According to DFT-r2SCAN, rhombohedral Mg2LuBiO6 (R3) has a unit cell volume (hexagonal axes) of 360.5 Å³ and a number of formula units Z of 3.
According to MS-PBEl, orthorhombic YbBr2 (Pnnm) has a unit cell volume of 201.8 Å³ and a number of formula units Z of 2.
At the SevenNet-l3i5 (machine-learned potential) level, orthorhombic Mg3CdF8 (Amm2) shows a unit cell volume (48 atoms) of 599.7 Å³.
At the DFT-PBEsol level, tetragonal KCdPO4 (I-4) shows a unit cell volume (14 atoms) of 248.9 Å³ and a volume per atom of 17.78 Å³.
According to DFT-PBE, tetragonal La2InGe2 (P4/mbm) has a unit cell volume of 267.0 Å³, a number of atoms in the cell of 10 and a volume per atom of 26.70 Å³.
According to DFT-PBEsol, 3C-Ag has a unit cell volume (4 atoms) of 66.49 Å³ and a volume per atom of 16.62 Å³.
According to HSEsol, Li2CuSb (F-43m) has a unit cell volume (Z = 4) of 244.6 Å³.
According to SevenNet-0 (machine-learned potential), tetragonal Zr4FeCu3 (P4/mmm) (remark: doubtful: it relaxed to a cell whose proportions differ from the given one's by over 8%) has a unit cell volume of 136.9 Å³, a number of atoms in the cell of 8 and a volume per atom of 17.12 Å³.
According to SevenNet-l3i5 (machine-learned potential), rhombohedral AgNO3 (R-3c) has a unit cell volume (hexagonal axes) of 291.1 Å³ and a number of atoms in the cell of 30.
At the PET-MAD-S 1.6+D3(BJ) (machine-learned potential) level, tetragonal Ga2BAs3 (I-4m2) shows a unit cell volume of 230.1 Å³ and a number of atoms in the cell of 12.
At the DFT-r2SCAN level, monoclinic CsVWO6 (Cm) shows a unit cell volume (18 atoms) of 287.5 Å³.
According to vdW-DF-cx, trigonal GeSiTe3 (P-31m) has a unit cell volume of 280.6 Å³ and a number of formula units Z of 2.
According to DFT-r2SCAN, orthorhombic Ti4Si3O (Cmmm) has a unit cell volume (Z = 2) of 236.5 Å³.
According to MACE-MPA-0 (machine-learned potential), tetragonal Ni7Pd9 (I4/mmm) has a unit cell volume (32 atoms) of 433.7 Å³.
At the DFT-r2SCAN level, orthorhombic Rb2V2Br5Cl (Amm2) (remark: not the ground state) shows a unit cell volume of 607.2 Å³ and a number of formula units Z of 2.
At the r²SCAN0 level, hexagonal BaHfSi3O9 (P-6c2) shows a unit cell volume (28 atoms) of 393.4 Å³ and a volume per atom of 14.05 Å³.